LDA gives orthorhombic AgLiPd2Zr2 in Amm2 a density of electronic states g(E) within roughly 0.4 eV on either side of the Fermi level of 0.582 states/eV per atom. r²SCAN gives Al substituting for Zn (6-fold site) in ZrNiZn3 in P-1 (1 in 18) a lattice parameter a of 4.006 angstrom, a unit cell dimension b of 5.954 angstrom, a lattice constant c of 6.436 angstrom, a ⟨d⟩ from the doped site to its 6 NNs of 2.578 angstrom and a ΔV/V (per-atom volumes) of 0.257 %. r²SCAN predicts that stannite copper manganese tin selenide in I-42m has a n(Sn 5p) per atom summed over filled states of 2.0, a n(Se 4p) per atom summed over filled states of 4.8 and a selenium 4p band centre (filled states only, valence band top at zero) of -3.67 eV. G0W0@r²SCAN predicts that orthorhombic Sn2Te3Tl in Immm has a Fermi-level band narrowing in r2SCAN-based single-shot GW of 0.00 %, an occupied bandwidth from G₀W₀ on top of r²SCAN of 7.84 eV and a G0W0 quasiparticle weight at the Fermi level (r2SCAN starting point) of 0.727. r²SCAN+rVV10 with HSE06 band edges gives Ta(110) on SrHfO3(001) (orthorhombic perovskite structure) an n-type Schottky barrier height of 1.46 eV. r²SCAN gives orthorhombic IrMg2Y in Cmcm a λ_dip (reflectance) of 470 nm and a reflectance at the dip of 47 %. r²SCAN gives CoPd5Te in P4/mmm a maximum ρλ over the transport axes of 29.6 ×10⁻¹⁶ Ω m². r²SCAN+rVV10 predicts that triclinic C13H13CuKN2O3S in P-1 has a m*h (24° off [1−10]) of 7.0 m_e, a m*h (9° off [01−1]) of 24 m_e and a m*h (13° off [111]) of 47 m_e. r²SCAN+rVV10 predicts that a Pca2_1 zirconia(100)/C2/c lutetium niobate (010) junction has an ideal work of separation of 2.33 J m-2, a shortest interatomic distance across the interface of 2.25 angstrom and an interface dipole Δ of 0.39 eV. r²SCAN predicts that CaAgSb in P-62m has a n(Ag 4d) per atom summed over filled states of 9.9, a DOS-weighted average of E − EF over occupied Ag 4d states of -5.36 eV, a n(Sb 5s) per atom summed over filled states of 1.7, a DOS-weighted average of E − EF over occupied Sb 5s states of -10.03 eV, a n(Sb 5p) per atom summed over filled states of 4.6 and a DOS-weighted average of E − EF over occupied Sb 5p states of -2.97 eV. r²SCAN shifted to the HSE06 gap gives PbFCl-type lanthanum fluorosulfide a zero-frequency electronic refractive index of 2.28, an electronic dielectric constant of 5.18, a RI at 589 nm of 2.38, a long-wavelength birefringence of 0.132, a refractive-index anisotropy at 589 nm of 0.165 and an optical absorption edge at 1 μm⁻¹ (direct transitions only) of 3.35 eV. Experiment gives LaSF (P4/nmm) a refractive index of 2.06 (tetragonal, PbFCl type, least principal value, immersion). PBEsol+SOC gives L21 AlCo2Fe a net magnetic moment μ of 1.23 μB per atom. In the lab, it shows a saturation moment per atom of 1.38 μB (at 4.2 or 5 K). r²SCAN predicts that orthorhombic ErFe6Ga6 in Immm has an incompressibility of 129 GPa. r²SCAN gives orthorhombic AlAsO4 (aluminum arsenate) in Cmmm (temperature: 300) a maximum directional lattice thermal conductivity at 300 K from the Boltzmann transport equation with r2SCAN of 69.16 W/mK, a lattice contribution to the thermal conductivity at 300 K (directional average, single isotope per element, r2SCAN + BTE) of 49.06 W/mK, a four-phonon contribution to the total scattering rate of heat-carrying phonons at 300 K (BTE, r2SCAN) of 3.3 %, a Λ50 at 300 K (phonon BTE, r2SCAN) of 67.4 nm, a r2SCAN-BTE κl ∥ a at 300 K of 25.65 W/mK and a phonon thermal conductivity along b at 300 K from r²SCAN Boltzmann transport calculations of 52.09 W/mK. r²SCAN+rVV10 predicts that tetragonal CaTe5Y4 in I4/m has an incompressibility of 63 GPa. r²SCAN+rVV10 gives a Fd-3m germanium(110)/F-43m boron arsenide (110) junction, coincidence cell 3 an ideal work of separation of 1.96 J m-2, a shortest interatomic distance across the interface of 2.04 angstrom and an interface dipole Δ of -0.451 eV.